First-principles data

r²SCAN gives Sn<sub>3</sub>(PO<sub>4</sub>)F<sub>3</sub> (R3, No. 146) a V<sub>zz</sub>(Sn) of -25.2 ×10²¹ V/m², a η<sub>Q</sub>(Sn) of 0.33, a V<sub>zz</sub>(P) of 0.146 ×10²¹ V/m², a η<sub>Q</sub>(P) of 0.00, a V<sub>zz</sub>(F) of 10.6 ×10²¹ V/m² and a η<sub>Q</sub>(F) of 0.22.

NEVPT2 predicts that Mg2TeSe (R3m) has a Co²⁺ ⁴A_2 → ⁴T_1(F) transition energy of 0.721 eV and a Co²⁺ ⁴A_2 → ⁴T_1(P) transition energy of 2.28 eV.

r²SCAN gives La<sub>3</sub>Ni<sub>2</sub>Zn<sub>2</sub> (C2/m, No. 12) a reflectance at 450 nm of 56 %, a reflectance at 550 nm of 56 %, a reflectance at 633 nm of 60 % and a reflectance at 650 nm of 60 %.

r2SCAN+rVV10 gives Cs<sub>3</sub>CdIn<sub>3</sub>Br<sub>8</sub> (R-3m, No. 166) a ⟨V<sub>Bader</sub>⟩(Cs) of 39.2 Å³, a ⟨V<sub>Bader</sub>⟩(Cd) of 17.5 Å³, a ⟨V<sub>Bader</sub>⟩(In) of 33.3 Å³ and a ⟨V<sub>Bader</sub>⟩(Br) of 40.8 Å³.

r2SCAN+U predicts that Ti<sub>3</sub>Ru<sub>2</sub>O<sub>10</sub> (P4<sub>2</sub>/mnm, No. 136) has a largest site-resolved magnetic moment of 0.98 μ_B, a magnetization of 0.00 T and an energy of the lowest non-ferromagnetic order relative to the ferromagnetic state of -166 meV per magnetic atom.

r2SCAN with spin–orbit coupling predicts that ordered AlAs<sub>0.5</sub>P<sub>0.5</sub> (P-4m2, No. 115) has a valence-band split-off energy of 0.19 eV, a VB spin splitting of 0.00 meV and a conduction-electron spin splitting of 0.00 meV.

r²SCAN gives NbIr (P4/mmm, No. 123) a density of states at the Fermi energy including spin-orbit interaction of 0.77 per eV per atom and a binding energy per atom relative to free atoms (SOC included) of 6.95 eV/atom.

r2SCAN with spin–orbit coupling predicts that electron carriers in SrTiTeO<sub>6</sub> (P312, No. 149) has a Seebeck coefficient S at room temperature and doping concentration 1e+18 cm⁻³ of -507 μV/K, a Seebeck coefficient S at room temperature and doping concentration 1e+19 cm⁻³ of -312 μV/K, a Seebeck coefficient S at room temperature and doping concentration 1e+20 cm⁻³ of -139 μV/K and a Seebeck coefficient S at room temperature and doping concentration 1e+21 cm⁻³ of -39 μV/K.

r²SCAN predicts that Hf<sub>2</sub>Ru<sub>3</sub>Sb<sub>2</sub> (R3m, No. 160) has an energy above the convex hull of 0.0 meV atom⁻¹, an energy of cohesion of 5.92 eV/atom, a calculated density of 11.85 g/cm^3 and an energy of formation including the spin-orbit interaction of -0.669 eV/atom.

r2SCAN with spin–orbit coupling predicts that Cr<sub>4</sub>GaC<sub>2</sub>P (P-6m2, No. 187) has an orbital moment per P atom (M ∥ c) of 0.003 μ_B and an orbital moment per P atom (M ∥ a) of 0.000 μ_B.

HSE06 with spin–orbit coupling predicts that electron carriers in Mg<sub>2</sub>ScNbO<sub>6</sub> (R3, No. 146) has a Seebeck coefficient S at T = 600 K and doping concentration 1e+18 cm⁻³ of -847 μV/K, a Seebeck coefficient S at T = 600 K and doping concentration 1e+19 cm⁻³ of -648 μV/K, a Seebeck coefficient S at T = 600 K and doping concentration 1e+20 cm⁻³ of -450 μV/K and a Seebeck coefficient S at T = 600 K and doping concentration 1e+21 cm⁻³ of -255 μV/K.

r²SCAN predicts that the 193Ir Mössbauer spectrum of Sc2RhIr (P4/mmm) has an Ir Mössbauer isomer shift with respect to iridium metal of 1.28 mm/s.

r2SCAN+U gives AlVO<sub>3</sub> (R3c, No. 161) a shear modulus G of 102 GPa and an E-modulus of 267 GPa.

r2SCAN+rVV10 gives Sr<sub>2</sub>Cu<sub>2</sub>Al (R-3m, No. 166) an exfoliation energy per unit area of 40.0 meV/Å², an energy per atom required to isolate a layer from the bulk of 125 meV atom⁻¹, an exfoliation energy for a more favorable stacking order of 49.9 meV/Å², a monolayer density of states at the Fermi level of 0.58 per eV per atom and a single-layer work function Φ of 3.00 eV.

PBEsol predicts that Fe4CoSn2 (R-3m) (at 12 GPa) has a DOS near E<sub>F</sub> (about ±0.2 eV) of 0.570 states/eV per atom, a degree of spin polarisation around E<sub>F</sub> of 3.01 % and a highest spin moment of any atom of 2.309 μ_B.

r²SCAN predicts that Rh<sub>8</sub>PbGe<sub>5</sub>Si<sub>2</sub> (P1, No. 1) (pair arrangement: intermediate) (remark: doubtful: the reference from which the result counts may be unsound) has an E<sub>int</sub> of the pair (< 0 for attraction) of 0.166 eV.

r²SCAN predicts that Cd<sub>2</sub>OSe (I-42d, No. 122) (remark: without LO-TO splitting) has a top zone-centre optical mode of 429 cm⁻¹.

r²SCAN gives Hf<sub>4</sub>ZnInC<sub>2</sub> (P-6m2, No. 187) an elastic constant C<sub>11</sub> of 290 GPa, an elastic constant C<sub>12</sub> of 79.6 GPa, an elastic constant C<sub>13</sub> of 63.5 GPa, an elastic constant C<sub>33</sub> of 237 GPa and an elastic constant C<sub>44</sub> of 53.4 GPa.

r²SCAN gives Nb<sub>2</sub>Cu (P4/nmm, No. 129) a Cu–Cu nearest-neighbor distance of 2.62 Å, a Nb–Cu nearest-neighbor distance of 2.66 Å and a Nb–Nb nearest-neighbor distance of 2.82 Å.

r2SCAN+rVV10 gives SrYAgTe<sub>2</sub>Se (Cmcm, No. 63) an average Bader charge of Ag of 0.05 e, an average Bader charge of Sr of 1.51 e, an average Bader charge of Y of 1.89 e, an average Bader charge of Te of -1.14 e and an average Bader charge of Se of -1.17 e.

GFN1-xTB (tight binding) gives PbGe<sub>8</sub>Si<sub>3</sub> (P3m1, No. 156) (at a pressure of 2 GPa) a lowest optical phonon frequency at Γ (imaginary shown as negative) of 13.17 cm⁻¹.

r2SCAN with HSE06 band edges gives N on O's site in Ba2Sc2(B2O5)(BO3)2 (C2/c) (site 4e at 0 0.58 0.25, in the growth that favours it most) a charge-state +1 formation energy (E<sub>F</sub> at the VB maximum) of 1.72 eV, a charge-state 0 formation energy (E<sub>F</sub> at the VB maximum) of 2.26 eV and a charge-state -1 formation energy (E<sub>F</sub> at the VB maximum) of 4.38 eV.

r²SCAN predicts that a nearest-neighbor Sn<sub>Ga</sub>–V<sub>In</sub> pair in IGZO (P2/m, No. 10) (ordered alloy) (remark: Sn_Ga–v_In(0) can rearrange into a lower defect; Sn_Ga–v_In(-1) can rearrange into a lower defect; Sn_Ga–v_In can rearrange into a lower defect) has a metastable (0/-) defect level above the top of the valence band of 0.21 eV.

r2SCAN+rVV10 gives C<sub>12</sub>H<sub>9</sub>N<sub>2</sub>O<sub>5</sub>PV (P2<sub>1</sub>/m, No. 11) a net spin moment of 0.00 Bohr magnetons per atom.

r2SCAN+rVV10 gives amorphous Te<sub>37</sub>Ge<sub>36</sub>Si<sub>27</sub> (remark: a learned potential made the glass) a mass density (ρ) of 4.76 g/cm^3.

r2SCAN+rVV10 gives Ca<sub>3</sub>MgI<sub>2</sub>Br<sub>6</sub> (C2/m, No. 12) a number of electrons in occupied 5p states per I atom of 5.7, an iodine 5p band centre (filled states only, valence band top at zero) of -0.96 eV, a number of electrons in occupied 4p states per Br atom of 5.7 and a bromine 4p band centre (filled states only, valence band top at zero) of -1.69 eV.

r²SCAN gives the (110) surface of Mo<sub>2</sub>Cu<sub>3</sub>Ga<sub>8</sub> (I-43d, No. 220) (top layer CuGa<sub>2</sub>, then Cu<sub>2</sub>Ga<sub>2</sub> and, on the other side, top layer Ga, then Mo) an averaged surface energy E<sub>surf</sub> of 1.53 J/m2 and a mean direction-averaged surface stress (tensile positive) of 1.2 N/m.

r2SCAN+rVV10 predicts that RbCe<sub>2</sub>Se<sub>3</sub> (P6<sub>3</sub>/mmc, No. 194) has a ⟨V<sub>Bader</sub>⟩(Rb) of 28.6 Å³, a ⟨V<sub>Bader</sub>⟩(Ce) of 22.2 Å³ and a ⟨V<sub>Bader</sub>⟩(Se) of 37.1 Å³.

r²SCAN predicts that Ag<sub>5</sub>Au<sub>2</sub>In (Pbam, No. 55) has an optical dielectric constant (real part, 633 nm) of -16 and an imaginary part of the dielectric constant at a wavelength of 633 nm of 8.3.

r²SCAN gives NaSmTiO<sub>4</sub> (P4/nmm, No. 129) (remark: without LO-TO splitting) a top zone-centre optical mode of 901 cm⁻¹.

r2SCAN+rVV10 gives RbLiSnO<sub>2</sub> (C2/m, No. 12) an energy above the convex hull of 53 meV atom⁻¹, an energy of cohesion of 4.02 eV/atom, a calculated density of 4.42 g/cm^3 and an energy of formation including the spin-orbit interaction of -1.689 eV/atom.

r2SCAN+rVV10 predicts that Au<sub>2</sub>Sb<sub>2</sub>Te (Cmc2<sub>1</sub>, No. 36) has a K<sub>0</sub> of 74 GPa.